Calculated properties

compound	symmetry	theory	result
tetragonal Rb2SrSnTe4	I-42m, no. 121	MS1	volume of the conventional unit cell (Z = 2) 661.7 Å³
RbMg4Sb3	P4/mmm	r2SCAN	volume of the conventional unit cell (Z = 1) 250.8 Å³
cubic Rb2CuCrCl6	Fm-3m, no. 225	PBE	volume of the conventional unit cell 970.8 Å³; number of atoms in the cell 40
KNiZrF7	Cmcm	PBE+U	volume of the conventional unit cell 588.0 Å³; number of formula units Z 4
monoclinic Nb2NiSb	P21/m, no. 11	PET-OMat-S (machine-learned potential)	volume of the conventional unit cell (Z = 2) 140.0 Å³; volume per atom 17.50 Å³
TaNbCo6	Fm-3m	r2SCAN	volume of the conventional unit cell (32 atoms) 379.8 Å³
orthorhombic Mn23SbO48	Cmmm, no. 65	r2SCAN+U	volume of the conventional unit cell (144 atoms) 1354 Å³
cubic IrCoAgAl	F-43m, no. 216	PBE	volume of the conventional unit cell 227.9 Å³; number of formula units Z 4